Simulation summary

Compound	Space group	Functional	Result
C₇H₈Br₂	P1̄, no. 2	r²SCAN+rVV10	C11 13.3 GPa; C12 8.3 GPa; C13 8.0 GPa; C22 14.3 GPa; C23 8.2 GPa; C33 15.4 GPa
Sb₂Se₂S	R3m, no. 160	r²SCAN+rVV10	C11 91.9 GPa; C12 30.5 GPa; C13 19.4 GPa; C33 38.1 GPa; C44 18.7 GPa; C14 -8.9 GPa
BaCuZn₂F₈	P1̄, no. 2	r2SCAN meta-GGA	C45 -6.9 GPa; C46 0.2 GPa; C56 -5.3 GPa
Sc₆SiAs₂Te₃	C2/m, no. 12	r2SCAN meta-GGA	C44 70.7 GPa; C55 45.8 GPa; C66 41.2 GPa; C15 13.5 GPa; C25 -7.4 GPa; C35 -5.3 GPa
Sr₃TaN₃	P6₃/m, no. 176	r2SCAN meta-GGA	C11 82.1 GPa; C12 66.2 GPa; C13 38.1 GPa; C33 121 GPa; C44 41.0 GPa
Zr₃PtCu₂Al₃	P6̄2m, no. 189	r2SCAN meta-GGA	C11 232 GPa; C12 81.8 GPa; C13 107 GPa; C33 223 GPa; C44 106 GPa
LiLaBi2	P4/nmm	r²SCAN+rVV10	C11 95.8 GPa; C12 39.1 GPa; C13 36.0 GPa; C33 40.9 GPa; C44 31.3 GPa; C66 47.0 GPa
Ba2O(SO4)	C2/m	r2SCAN meta-GGA	C46 3.2 GPa
La₆YIn₂	C2/m, no. 12	r2SCAN meta-GGA	C44 27.2 GPa; C55 18.5 GPa; C66 27.1 GPa; C15 0.7 GPa; C25 1.6 GPa; C35 -1.3 GPa
Sr₂InBi₂	Cmc2₁, no. 36	r²SCAN+rVV10	C11 76.1 GPa; C12 23.8 GPa; C13 15.9 GPa; C22 59.5 GPa; C23 14.9 GPa; C33 33.3 GPa
LaY₃Sc₄O₁₂	Pm, no. 6	r2SCAN meta-GGA	C44 103 GPa; C55 84.3 GPa; C66 83.8 GPa; C15 8.4 GPa; C25 -1.8 GPa; C35 2.2 GPa
Y₆As₃PS₂	C2/m, no. 12	r2SCAN meta-GGA	C46 -9.7 GPa
Sr2ZnBiSb	Cmc21	r²SCAN+rVV10 and r²SCAN	C44 16.5 GPa; C55 29.1 GPa; C66 34.2 GPa
Mg₂Sn₃O₈	C2/m, no. 12	r2SCAN meta-GGA	C11 171 GPa; C12 50.7 GPa; C13 85.7 GPa; C22 303 GPa; C23 95.2 GPa; C33 265 GPa
Sc₂Pt₄GaSi	Amm2, no. 38	r2SCAN meta-GGA	C44 99.5 GPa; C55 60.3 GPa; C66 85.6 GPa
PdAg₄Sn	C2/m, no. 12	r2SCAN meta-GGA	C11 139 GPa; C12 87.5 GPa; C13 86.9 GPa; C22 127 GPa; C23 90.6 GPa; C33 172 GPa